{"formula": "strontium aluminum niobate (Sr₂AlNbO₆)", "sg": "Fm3̄m, #225", "xc": "DFT (r2SCAN)", "unit cell volume [Å³]": 472.3, "number of formula units Z": 4}
{"formula": "SnCu", "sg": "P2₁/m, #11", "xc": "DFT (r2SCAN)", "volume of the conventional unit cell [Å³]": 72.97, "number of atoms in the cell": 4}
{"formula": "Ti3VC2N2", "sg": "R3m", "xc": "DFT-PBEsol", "unit-cell volume (hexagonal axes, Z = 3) [Å³]": 223.9, "volume per atom [Å³]": 9.328}
{"formula": "Mo₂WS₆", "sg": "Cm, #8", "xc": "r2SCAN+D3(BJ)", "unit cell volume [Å³]": 322.0, "number of formula units Z": 2}
{"formula": "Mn2FeSn", "sg": "P4/mmm", "xc": "MACE-MPA-0 (machine-learned potential)", "unit cell volume (Z = 1) [Å³]": 58.02, "volume per atom [Å³]": 14.51}
{"formula": "CoIrTa₄", "sg": "P4/mcc, #124", "xc": "PET-OMat-S (machine-learned potential)", "unit cell volume (Z = 2) [Å³]": 199.5}
{"formula": "Ag₅Au₄", "sg": "I4/mmm, #139", "xc": "DFT-PBEsol", "unit cell volume (Z = 2) [Å³]": 304.2, "volume per atom [Å³]": 16.90}
{"formula": "Zn₂MgO₃", "sg": "Imm2, #44", "xc": "rigid-ion Morse (force field)", "cell volume [Å³]": 141.7, "number of atoms in the cell": 12}
{"formula": "Hg₆S₅Te", "sg": "C2, #5", "xc": "PET-OMat-S+D3(BJ) (machine-learned potential)", "unit-cell volume (24 atoms) [Å³]": 656.0}
{"formula": "MoZrHfN₂", "sg": "Cm, #8", "xc": "SOGGA", "volume of the unit cell (Z = 4) [Å³]": 254.3}
{"formula": "CaSr₅Ge₂O₂", "sg": "I4/mmm, #139", "xc": "hybrid DFT (HSE06)", "unit cell volume [Å³]": 498.9, "number of atoms in the cell": 20}
{"formula": "Sn₇RhGa₁₅PdO₄₀", "sg": "P1, #1", "xc": "r2SCANh", "volume of the conventional unit cell [Å³]": 761.0, "number of atoms in the cell": 64, "volume per atom [Å³]": 11.89}
{"formula": "Li₄RbCsCl₆", "sg": "C2/m, #12", "xc": "PBEsol+D3(BJ)", "cell volume [Å³]": 534.3, "number of formula units Z": 2}
{"formula": "WTiN₂", "sg": "P4₁, #76", "xc": "DFT (r2SCAN)", "unit cell volume [Å³]": 156.5, "number of atoms in the cell": 16, "volume per atom [Å³]": 9.780}
{"formula": "SnHf₂SiO₈", "sg": "Cmm2, #35", "xc": "LDA+U", "unit cell volume [Å³]": 261.5, "number of formula units Z": 2, "volume per atom [Å³]": 10.90}
{"formula": "Ag₂Au₂La", "sg": "I4/mmm, #139", "xc": "WC", "unit cell volume (10 atoms) [Å³]": 215.5}
{"formula": "MnZn", "sg": "Pm3̄m, #221", "xc": "DFT (r2SCAN)", "remark": "doubtful", "unit cell volume (Z = 1) [Å³]": 28.77}
{"formula": "ScNb2B6", "sg": "P6/mmm", "xc": "r2SCAN+rVV10", "cell volume V [Å³]": 83.88, "number of atoms in the cell": 9}
{"formula": "TlNaF₂", "sg": "R3̄m, #166", "xc": "DFT (r2SCAN)", "conventional cell volume (hexagonal axes, Z = 3) [Å³]": 195.2, "volume per atom [Å³]": 16.27}
{"formula": "Li2CdSi", "sg": "Fm-3m", "xc": "rVV10", "unit cell volume (16 atoms) [Å³]": 260.0, "volume per atom [Å³]": 16.25}
{"formula": "Ca2BiNbO6", "sg": "Amm2", "xc": "SevenNet-0+D3(BJ) (machine-learned potential)", "volume of the conventional unit cell (20 atoms) [Å³]": 426.4}
{"formula": "CdCoO3", "sg": "P4/mmm", "xc": "DFT-PBEsol", "volume of the conventional unit cell [Å³]": 51.20, "number of atoms in the cell": 5}
{"formula": "Ga₂BeTe₄", "sg": "I4̄, #82", "xc": "DFT-PBEsol", "volume of the conventional unit cell [Å³]": 389.2, "number of atoms in the cell": 14, "volume per atom [Å³]": 27.80}
{"formula": "AcInI", "sg": "R3̄m, #166", "xc": "r2SCAN+rVV10", "conventional cell volume (hexagonal axes) [Å³]": 704.0, "number of atoms in the cell": 18}
{"formula": "HfMoS5", "sg": "Pmn21", "xc": "DFT-PBEsol", "volume of the unit cell (Z = 2) [Å³]": 352.9}
{"formula": "ZrSnS₂Se₂", "sg": "P3m1, #156", "xc": "PBE+D3(BJ)", "volume of the unit cell [Å³]": 142.7, "number of formula units Z": 1, "volume per atom [Å³]": 23.78}
{"formula": "NiCdC₂O₆", "sg": "R3̄, #148", "xc": "hybrid DFT (HSE06)", "unit cell volume (hexagonal axes, Z = 3) [Å³]": 307.8}
{"formula": "Sr4MnF10", "sg": "I4/m", "xc": "r2SCAN+U", "unit cell volume (30 atoms) [Å³]": 455.4}
{"formula": "KNa₂NbSbO₁₄P₃", "sg": "Cc, #9", "xc": "DFT (r2SCAN)", "conventional cell volume (88 atoms) [Å³]": 1108}
{"formula": "Al7P4Sb3", "sg": "R3", "xc": "DFT-PBEsol", "cell volume V (hexagonal axes) [Å³]": 997.7, "number of atoms in the cell": 42}
{"formula": "Bi₂Sb₆SeS₅Te₆", "sg": "Pm, #6", "xc": "PBE+D3(BJ)", "unit cell volume [Å³]": 561.6, "number of atoms in the cell": 20, "volume per atom [Å³]": 28.08}
{"formula": "Pb₃CaCl₄F₄", "sg": "P4mm, #99", "xc": "DFT (r2SCAN)", "conventional cell volume [Å³]": 235.6, "number of atoms in the cell": 12}